[r2SCAN meta-GGA] Mn2V5Zn3 [Pmma]: cell volume = 545.2 Å³, number of atoms in the cell = 40, volume per atom = 13.63 Å³
[PET-OMAD-S (machine-learned potential)] In4AlP4Bi [Imm2]: conventional cell volume = 527.2 Å³, number of atoms in the cell = 20